Simulation summary

triclinic B2CaO8Si2 in P-1 by r2SCAN => total magnetic moment per atom 0.00 μB per atom